First-principles data

Compound	Symmetry	Case	Method	Remark	Result
Li2V(AsO4)(CO3)	P2_1/m	-	r2SCAN meta-GGA	-	formation energy per atom -1.9 eV per atom
Ca2GaSi3	Imm2	-	r2SCAN meta-GGA	-	Si–Si nearest-neighbor distance 2.30 angstrom; shortest Ga–Si distance 2.37 angstrom; shortest Ca–Si distance 3.07 angstrom
Ta(110)/Cu2MgSiS4(110) interface	-	-	r2SCAN+rVV10 with HSE06 band edges	this method failed a lab check: a barrier's change between two metals on one substrate	n-type Schottky barrier 1.37 eV; p-type Schottky barrier 1.74 eV
NbRuCoPt	Pmmm	-	r2SCAN meta-GGA	-	cell volume per atom 14 A^3/atom
W(110) on TiSi2(001) (C49 structure)	-	-	r2SCAN+rVV10	this method failed its lab check	W_sep 4.28 J/m²; work of adhesion (capped at twice the metal surface energy) 4.28 J/m²; wetting angle θ 85 deg
film of CsCl(110) on Ag2SeO4(011)	-	-	r2SCAN+rVV10	-	W_sep 0.753 J/m²; shortest film–substrate distance 2.57 angstrom; dipole potential step across the interface -1.39 eV
Cu2HgSnSe3Te	Cm	biaxially strained by -0.5% in the (010) plane	MS-PBEl	-	mean density of states in a window of roughly ±0.2 eV centred on EF 0.074 states/eV per atom
Rb2CrU3O12	R-3m	-	r2SCAN+U	-	cell volume per atom 17 A^3/atom
NaLiH4O2BrI	Pm	at 4 GPa	DFT-LDA	-	lowest optical phonon frequency at Γ (imaginary shown as negative) 77.69 cm-1; orientationally averaged electronic relative permittivity εr,∞ 3.340; long-wavelength index of refraction (isotropic average) 1.827
TaVCrRu	F-43m	-	r2SCAN meta-GGA	-	N_5d(EF) of Ta in states/(eV·Ta atom) 0.20; N_3d(EF) of V in states/(eV·V atom) 0.27; N_3d(EF) of Cr in states/(eV·Cr atom) 0.40; N_4d(EF) of Ru in states/(eV·Ru atom) 0.14
La4ZnGe3	Pmm2	-	r2SCAN meta-GGA	-	N_5d(EF) of La in states/(eV·La atom) 0.64; N_4f(EF) of La in states/(eV·La atom) 0.064; N_3d(EF) of Zn in states/(eV·Zn atom) 0.009; N_4s(EF) of Ge in states/(eV·Ge atom) 0.020; N_4p(EF) of Ge in states/(eV·Ge atom) 0.17
Mg3V2Si4O14	C2/c	-	r2SCAN+U	-	me* (DOS) 11 m_e; Nc at 300 K 9.3e+20 per cm³; energy separation to the next conduction band of the same spin 0.00 eV; separation between the spin-up and spin-down conduction band minima 0.93 eV; mh 5.8 m_e; hole DOS mass mdh 6.5 m_e